| Formula | Space group | System | measured | Functional | Remark | Result |
|---|---|---|---|---|---|---|
| AuCuGa2O4 | P-6m2 | - | - | WC | - | calculated band gap 0.26 eV |
| Ge3C | P3m1 | - | - | r²SCAN | doubtful | ħω_p (directional average) 2.472 eV; bare in-plane plasma frequency ωp,ab 2.780 eV; ωp ∥ c 1.695 eV; bulk resistivity × MFP, c direction 73.52 10⁻¹⁶ Ω m² |
| LaIrIn | Pnma | - | - | r²SCAN | - | interband part of Im ε(ω) at a photon energy of 0.5 eV 47; interband part of Im ε(ω) at a photon energy of 0.75 eV 38; interband part of Im ε(ω) at a photon energy of 1 eV 32; interband part of Im ε(ω) at a photon energy of 1.25 eV 30; interband part of Im ε(ω) at a photon energy of 1.5 eV 26; interband part of Im ε(ω) at a photon energy of 2 eV 19 |
| Bi2Te2Se | P2_1/m | hole carriers | - | HSE06 with spin–orbit coupling | - | S at carrier concentration 1e+18 cm⁻³ and T = 600 K -136 μV K⁻¹; S at carrier concentration 1e+19 cm⁻³ and T = 600 K -75 μV K⁻¹; S at carrier concentration 1e+20 cm⁻³ and T = 600 K 215 μV K⁻¹; S at carrier concentration 1e+21 cm⁻³ and T = 600 K 84 μV K⁻¹ |
| CdMn2Cl6 | P-31m | - | - | r2SCAN+U+rVV10 shifted to the HSE06 gap | - | lowest photon energy with direct absorption coefficient α_dir ≥ 1 μm⁻¹ 5.54 eV; calculated absorption threshold measured from the band-gap energy 0.80 eV; lowest photon energy with direct absorption coefficient α_dir ≥ 10 μm⁻¹ 6.19 eV; α_direct at λ = 589 nm 0.00 per μm; ideal solar cell efficiency for a 0.5 μm thick absorber with direct absorption only 0.0 % |
| La2NiPdSi4 | Amm2 | - | - | r²SCAN | - | K0 113 GPa |
| RaPuF6 | R-3m | - | - | r2SCAN+U | - | local magnetic moment on Pu 3.51 μB |
| Ca2AlTiSi2O9F | P1 | - | - | r²SCAN | - | r.m.s. amplitude of vibration of oxygen parallel to the a axis at 298 K 0.075 Å; u_rms(O) along b at 298 K 0.073 Å; 298 K rms displacement ⟨u_c²⟩^(1/2) of oxygen atoms 0.085 Å; r.m.s. amplitude of vibration of fluorine parallel to the a axis at 298 K 0.083 Å; u_rms(F) along b at 298 K 0.084 Å; 298 K rms displacement ⟨u_c²⟩^(1/2) of fluorine atoms 0.064 Å |
| Ga5As2Sb3 | R3m | - | - | r²SCAN | - | minimum optical phonon frequency ω_min at the Γ point (imaginary modes negative) 37.05 cm^-1; direction-averaged lattice contribution to the thermal conductivity at 300 K 19.68 W/m-K; 300 K lattice thermal conductivity (LTC) transverse to the c axis 21.98 W/m-K; average lattice thermal conductivity of the isotopically pure crystal at 300 K 20.09 W/m-K |
| Ba3Al2MoO8 | P-3m1 | - | - | r2SCAN+U shifted to the HSE06 gap | - | calculated absorption threshold measured from the band-gap energy 0.26 eV; lowest photon energy with direct absorption coefficient α_dir ≥ 10 μm⁻¹ 4.60 eV; α_direct at λ = 589 nm 1.7 per μm; ideal solar cell efficiency for a 0.5 μm thick absorber with direct absorption only 13.5 % |
| Ca(OH)2 | P2_1/c | electron carriers | - | HSE06 with spin–orbit coupling | - | maximum PF/τ at 300 K 2.9 ×10¹⁰ W/(m K² s); maximum PF/τ at 600 K 8.0 ×10¹⁰ W/(m K² s); maximum PF/τ at 900 K 14 ×10¹⁰ W/(m K² s) |
| Ti4PSb3 | Cmmm | - | - | PBEsol | - | minimum optical phonon frequency ω_min at the Γ point (imaginary modes negative) 33.19 cm^-1 |
| Ba2PdIr3O12 | R-3m | - | - | r²SCAN | - | spontaneous magnetization 0.001 T; spin polarisation P(EF) -2 % |
| Mo on Si(001) | - | - | Mo on Si: Schottky barrier for electrons = 0.67 eV (lightly doped n-type, diode saturation current), Schottky barrier for holes = 0.42 eV (300 K, p-type, approximate) | r2SCAN with HSE06 band edges | - | n-type Schottky barrier height 0.436 eV; p-type Schottky barrier height 0.683 eV |
| Fe7Pb | I4/mmm | - | - | PET-OMat-S (machine-learned potential) | - | stiffness matrix element C44 86.72 GPa; νH 0.303; isotropic aggregate VP 4.505 km/s; transverse sound velocity vt of the polycrystalline aggregate 2.394 km/s; Debye temperature from elastic wave velocities 338.2 K |
| Au2In4Sb | I4mm | - | - | PET-OMAD-S (machine-learned potential) | - | E_form -0.04 eV atom⁻¹ |